Calculated properties

With SevenNet-l3i5 (machine-learned potential), we obtain for MgZn4Se2Te3 (R3m) (ε_[1-100] = -1%, uniaxial) a lowest zone-center optical phonon frequency (negative if imaginary) of 28.90 1/cm.

Calculations on Ga3Al2As2Sb3 (R3m) with SevenNet-0 (machine-learned potential) yield a lowest zone-center optical phonon frequency (negative if imaginary) of 32.02 1/cm.

With LDA, we obtain for MgCdO2 (I-42d) a lowest zone-center optical phonon frequency (negative if imaginary) of 96.28 1/cm.

With MACE-MPA-0 (machine-learned potential), we obtain for HgCuSTe (R3m) a lowest zone-center optical phonon frequency (negative if imaginary) of 20.42 1/cm.